Calculated properties

Compound  Symmetry  System  Functional  Remark  Result
K2NiF4-type Ca2GeO4  I4/mmm  holes  r2SCAN + spin-orbit coupling  -  Seebeck coefficient at 300 K and a carrier concentration of 1e+18 cm⁻³ 629 μV K⁻¹; Seebeck coefficient at 300 K and a carrier concentration of 1e+19 cm⁻³ 431 μV K⁻¹; Seebeck coefficient at 300 K and a carrier concentration of 1e+20 cm⁻³ 238 μV K⁻¹; Seebeck coefficient at 300 K and a carrier concentration of 1e+21 cm⁻³ 84 μV K⁻¹
orthorhombic B6LaRu2  Immm  -  r2SCAN  -  formation energy -0.46 eV/atom
cubic AlBeIrZr  F-43m  -  HSE06  -  calculated energy gap 0.82 eV
CaMgMnF6  P-31c  -  r2SCAN+U  -  K/μ 2.27; v_l 6.26 km/s; speed of sound (transverse waves) 3.30 km/s; Debye sound velocity v_D 3.69 km/s; Debye characteristic temperature 470 K; minimum lattice thermal conductivity κ_min 1.3 W/m·K
triclinic Fe3Li5Mn2O10  P-1  -  r2SCAN+U  -  ρ 4.27 g/cm3; energy relative to competing phases 40 meV atom⁻¹
tetragonal Ba6Fe8S15  I4/m  -  r2SCAN  -  largest spin magnetic moment in an atom-centered sphere 3.31 Bohr magnetons; energy of the lowest competing magnetic order relative to the lowest altermagnetic order -5.1 meV per magnetic atom
monoclinic Fe2Pt8Ta  C2/m  -  r2SCAN  -  ω_p 2.92 eV; √⟨v_F²⟩ 2.73 ×10⁵ m/s; ρ_0λ product 17.9 ×10⁻¹⁶ Ω m²; lowest plasma frequency ω_p 2.74 eV; ħω_p (max) 3.03 eV; resistivity scaling figure of merit ρλ for the best axis 15.2 ×10⁻¹⁶ Ω m²
La2PdAu3Zn4  P-4m2  -  r2SCAN  -  per-atom electron population of the occupied La(5d) states 2.3; centre of gravity of the occupied La 5d states with respect to the Fermi energy -2.44 eV; per-atom electron population of the occupied La(4f) states 0.2; centre of gravity of the occupied La 4f states with respect to the Fermi energy -1.86 eV; per-atom electron population of the occupied Pd(4d) states 9.5; centre of gravity of the occupied Pd 4d states with respect to the Fermi energy -3.01 eV
Ga2Ge4La3  -  (001) film, film thickness ~8 Å, plane indexed on the ordered lattice, Sn replacing the outermost Ga atoms  optB88-vdW  -  DOS within ~0.2 eV of E_F 0.383 states/eV per atom
Li2Cu2Mg2PH4Br9  P1  -  r2SCAN+U, scaled to measurement  -  r2SCAN+U-derived photon energy of Mn(II) emission 2.35 eV
orthorhombic ordered Hg0.5Cd0.5S  Pmn21  vacancy on the Cd sublattice  r2SCAN+rVV10 with HSE06 band edges  -  (+2/0) transition level above the valence band 0.53 eV; (+2/0) transition level below the conduction band 0.71 eV; (0/-2) transition level above the valence band 0.75 eV; (0/-2) transition level below the conduction band 0.49 eV
trigonal CaIO6Tl  P312  using the BaTlO6I cell parameters  LDA  doubtful  direction-averaged optical dielectric constant 3.850; static refractive index n(0) averaged over directions 1.962
YRh2B2C  I4/mmm  -  r2SCAN  -  (1/ρ)(dρ/dT) at 300 K 0.41 % per K; electrical resistivity at 77 K 2.3 μΩ cm; lowest 8 nm nanowire resistivity among the three axes at 300 K 31 μΩ cm; current-weighted average electron MFP ⟨ℓ⟩ at 300 K 8.2 nm; Drude lifetime τ_D at T = 300 K 12 fs; Wiedemann–Franz electronic thermal conductivity at 300 K 40 W/m·K
ScAl2CNO  R-3m  -3% uniaxial strain along [11-20]  SevenNet-l3i5+D3(BJ) (machine-learned potential)  -  lowest q = 0 optical phonon frequency ν_opt (minus sign if imaginary) 105.0 cm^-1
Y2Sc2Ir7Ge6  Im-3m  random alloy  r2SCAN  -  average yttrium–iridium nearest-neighbour (NN) separation 2.95 Å; average yttrium–germanium nearest-neighbour (NN) separation 2.98 Å; average scandium–iridium nearest-neighbour (NN) separation 2.89 Å; average scandium–germanium nearest-neighbour (NN) separation 2.95 Å
cubic BaO12Pu3Rb4  Im-3m  -  r2SCAN  -  m*_DOS (electrons) 11 mₑ; effective density of states in the conduction band at 300 K 8.7e+20 cm^-3; splitting between the lowest CB and the next like-spin CB 0.00 eV; E_CBM(opposite spin) − E_CBM 1.12 eV; hole eff. mass 1.4 mₑ; hole density-of-states effective mass 1.3 mₑ
trigonal F6Mg2Zn  P-3m1  at 300 kelvin  r2SCAN  -  cutoff frequency for 50% of the phonon heat transport 66 cm^-1; cutoff frequency for 90% of the phonon heat transport 207 cm^-1
monoclinic Cu2La4MoO12Zn  C2/m  -  r2SCAN+U  -  per-atom electron population of the occupied Zn(3d) states 9.9; centre of gravity of the occupied Zn 3d states with respect to the top of the valence band -5.04 eV; per-atom electron population of the occupied Mo(4d) states 3.3; centre of gravity of the occupied Mo 4d states with respect to the top of the valence band -4.95 eV; per-atom electron population of the occupied O(2p) states 4.9; centre of gravity of the occupied O 2p states with respect to the top of the valence band -2.30 eV
monoclinic Cu6MnPt2  C2/m  -  LDA+SOC  not the ground state  DOS within ~0.2 eV of E_F 0.400 states/eV per atom; max. atomic spin moment m_s 3.231 Bohr magnetons; largest magnitude of the atomic orbital moment μ_L 0.032 Bohr magnetons
tetragonal AgO2Rb5S  P4/mmm  -  r2SCAN+rVV10 shifted to the HSE06 gap  -  calculated energy difference ΔE (absorption onset minus band gap) 0.55 eV; lowest photon energy with direct absorption coefficient α_dir ≥ 10 μm⁻¹ 3.69 eV; direct contribution to the absorption coefficient at 589 nm 0.00 per μm; maximum theoretical PV efficiency for a 0.5-micrometer-thick absorber (direct absorption only) 3.0 %
monoclinic CuPt2S4  P2/m  vacancy on the Pt sublattice, 1h site at (0.5, 0.5, 0.5)  HSE06  further charges may be stable  (0/-1) acceptor level above the valence band 0.19 eV; (0/-1) acceptor level below the conduction band 0.71 eV; (-1/-2) double acceptor level above the valence band 0.58 eV; (-1/-2) double acceptor level below the conduction band 0.33 eV
monoclinic CdMgS7Zn5  Cm  -  evGW0@r2SCAN  -  calculated smallest direct gap 3.470 eV
tetragonal BaCoGaMg2  P4/mmm  -  r2SCAN  -  formation energy -0.09 eV/atom
tetragonal GaHf2Zr  P4/mmm  -  r2SCAN  -  minimum Hf–Hf interatomic distance 3.05 Å; shortest Zr–Ga bond length 3.05 Å